| Crystal | Space group | Functional | Result |
|---|---|---|---|
| AlGa3Ni9Mn3 | No. 123 | r²SCAN | shear modulus 72 GPa; Young's modulus 189 GPa |
| Ni4CoSc5 | No. 123 | r²SCAN | shear modulus 51.5 GPa; Young's modulus 134 GPa; Poisson ratio 0.30; density 5.52 g/cm³; hydrostatic bulk modulus 112 GPa; universal anisotropy index 0.03 |
| ordered Ba0.2Ca0.8O | No. 87 | r²SCAN | shear modulus 63 GPa; Young's modulus 157 GPa |
| Ca3Si2Se6 | C2/m | r²SCAN | shear modulus 19 GPa; Young's modulus 48 GPa |
| KNaZnO2 | C2/c | r²SCAN | shear modulus 16.9 GPa; Young's modulus 46.4 GPa; Poisson ratio 0.37; density 3.55 g/cm³; hydrostatic bulk modulus 59.7 GPa; universal anisotropy index 7.5 |
| Sn2Ca5Te2 | No. 64 | r²SCAN+rVV10 | shear modulus 28.3 GPa; Young's modulus 69.3 GPa; Poisson ratio 0.23; density 4.22 g/cm³; hydrostatic bulk modulus 42.0 GPa; universal anisotropy index 0.11 |
| FeSr2O3Cl | No. 129 | r²SCAN+U | shear modulus 46.7 GPa; Young's modulus 116 GPa; Poisson ratio 0.24; density 4.70 g/cm³; hydrostatic bulk modulus 68.6 GPa; universal anisotropy index 0.82 |
| La2Mg4AgAu | Amm2 | r²SCAN | shear modulus 25.3 GPa; Young's modulus 65.2 GPa; Poisson ratio 0.29; density 5.65 g/cm³; hydrostatic bulk modulus 51.1 GPa; universal anisotropy index 0.74 |